Li3LaBi2 (space group P-3m1); HSE06 hybrid DFT; computed energy gap: 0.35 eV
Cr₄GeSe₈ (space group R-3m, No. 166); HSE06 hybrid DFT; computed energy gap: 0.00 eV
Ba2HfO2S2 (space group I4/mmm); r2SCAN meta-GGA; computed energy gap: 2.96 eV
CuCd2(AsO4)2 (space group P-1); HSE06 hybrid DFT; computed energy gap: 3.63 eV
ZnSiN2 (space group R3m), at 15 GPa; rev-vdW-DF2; computed energy gap: 1.01 eV
RuPdGe2Si2 (space group R-3m), on the lattice of RuNiGe2Si2; DFT (PBEsol); computed energy gap: 0.00 eV
Cs₂AgCrTe₄ (space group Fddd, No. 70); HSE06 hybrid DFT; computed energy gap: 0.00 eV
Zr₃Au₅ (space group P4/mmm, No. 123); MS2; computed energy gap: 0.00 eV